1. TiIr3 in P63/mmc, Nb substituting for Ti, 1 in 6: HSE12s density of states within about 0.4 eV of the Fermi level 0.494 states/eV per atom
2. cubic Pt3Al: WC density of states within about 0.4 eV of the Fermi level 0.590 states/eV per atom
3. V3C in Pmmn, neutral C_i, 32-atom simulation cell: GAM density of states within about 0.4 eV of the Fermi level 0.636 states/eV per atom
4. Mn5CoIn6 in Immm: hybrid DFT (HSE06) density of states within about 0.4 eV of the Fermi level 0.366 states/eV per atom, spin polarisation near the Fermi level -17.42 %, largest spin moment on one atom 4.275 μB
5. Sn4Si3 in R3m, (0001) biaxial strain, ε = +2%: vdW-DF2 density of states within about 0.4 eV of the Fermi level 0.091 states/eV per atom
6. ordered Hf0.5Zr0.5NiCuAl in P3m1, superlattice with 1/1 periodicity: optB86b-vdW density of states within about 0.4 eV of the Fermi level 0.523 states/eV per atom
7. Ta2CN in Cmc21, neutral Ta vacancy, 32-atom cell: r2SCAN+D3(BJ)-ATM density of states within about 0.4 eV of the Fermi level 0.424 states/eV per atom
8. LiMnIrO6 in P312: DFT (r2SCAN) (remark: doubtful) density of states within about 0.4 eV of the Fermi level 0.370 states/eV per atom, largest spin moment on one atom 2.639 μB